Calculated properties

Formula	Symmetry	System	Theory	Remark	Result
MgCoGa2	-	slab model of the (010) surface, ~7 Å thick, indexed on the ordered crystal's axes, outermost Ga replaced by In	DFT-LDA	-	density of states N(E) averaged over approximately EF ± 0.2 eV 0.658 states/eV per atom
pyrite-type silicon diarsenide	Pa-3	(110) face, As-terminated, with Si2As2 beneath	r2SCAN meta-GGA	-	work function Φ 4.35 eV
cubic WCo2	Fd-3m	cell parameters taken from TaCo2	r2SCAN meta-GGA	without LO-TO splitting	maximum zone-center phonon frequency (no LO-TO splitting) 354 cm^-1
orthorhombic MnPd7	Cmmm	-	PET-OMat-S (machine-learned potential)	-	V/N 15.2 Å^3/atom
monoclinic AsSe2	C2	-	r2SCAN meta-GGA	-	net magnetic moment μ 0.00 μ_B/atom
Fm-3m NaF(100) on F-43m ZnS(110)	-	-	r2SCAN+rVV10	-	work of separation W_sep 0.264 J/m²; shortest interfacial contact distance 2.12 Å; interface dipole potential -1.80 eV
namansilite (NaMnSi2O6)	-	-	r2SCAN+U	-	calculated direct-gap volume deformation potential aV -3.01 eV; d(log moment)/d(log volume) 0.14; inverse volume compressibility 128 GPa
tetragonal VRuNi2	P4/mmm	-	HISS	-	lowest optical phonon frequency at Γ (imaginary shown as negative) 164.2 cm^-1
Ge2S3Te	-	2D sheet, +0.8% equibiaxial in-plane strain	HSE06 hybrid DFT	-	density of states N(E) averaged over approximately EF ± 0.2 eV 0.163 states/eV per atom
PbAl2Se2S2	Cccm	-	r2SCAN+rVV10	-	density-of-states mass of conduction electrons 0.87 m0; conduction-band effective DOS at 300 K 2e+19 cm⁻³; spacing of the two lowest CBs 0.21 eV; hole effective mass mp* 0.73 m0; hole DOS effective mass 1.1 m0; effective density of states in the valence band at 300 K 2.8e+19 cm⁻³
HfZr4Zn5	P4/mmm	(001) surface, ending in Zn over Zr, Zn, Zr, Zn and Hf	r2SCAN meta-GGA	-	work function Φ 4.20 eV
orthorhombic Nb14RhPd	Cmmm	-	r2SCAN meta-GGA	-	shortest Nb–Rh distance 2.75 Å; closest Nb–Nb contact distance 2.77 Å; shortest Nb–Pd distance 2.79 Å